Computed values

cubic GaP(110)/orthorhombic ZnAs(010) stack by r²SCAN+rVV10 => ideal work of separation 1.18 J/m², closest atomic contact across the interface 2.30 Å, interfacial dipole energy 0.382 eV
C2/c Cu6Sn5(100) on P63/mmc Ru(0001) by r²SCAN+rVV10 => ideal work of separation 3.18 J/m², closest atomic contact across the interface 2.50 Å, contact potential across the interface -0.575 eV
Fm-3m LiF(100) on Fd-3m Ge(111), fit 3 by r²SCAN+rVV10 => ideal work of separation 0.262 J/m², closest atomic contact across the interface 2.06 Å, interfacial dipole energy -1.75 eV
rhombohedral NaInS2(10-14)/rhombohedral TlBiS2(01-12) stack by r²SCAN+rVV10 => ideal work of separation 0.62 J/m², closest atomic contact across the interface 2.58 Å, interfacial dipole energy -0.69 eV
cubic GaP(110)/tetragonal Bi2O2Te(101) stack by r²SCAN+rVV10 => ideal work of separation 0.462 J/m², closest atomic contact across the interface 1.87 Å, interfacial dipole energy 1.14 eV
F-43m BeS(111)B on C2/c Y2SiO5(10-1) by r²SCAN+rVV10 => ideal work of separation 1.73 J/m², closest atomic contact across the interface 1.54 Å, interfacial dipole energy 2.72 eV
trigonal SnS2(0001)/tetragonal AuI(001) stack by r²SCAN+rVV10 => ideal work of separation 0.214 J/m², closest atomic contact across the interface 3.69 Å, interfacial dipole energy 0.281 eV
NaCl-type NdSb(100)/tetragonal BPO4(100) stack by r²SCAN+rVV10 (remark: this method failed a lab check: work of separation) => ideal work of separation 0.34 J/m²